Calculated properties

1. C1 Ge1 Si2 [No. 115]: PET-OMat-S (machine-learned potential) volume of the unit cell 61.35 Å³, number of formula units Z 1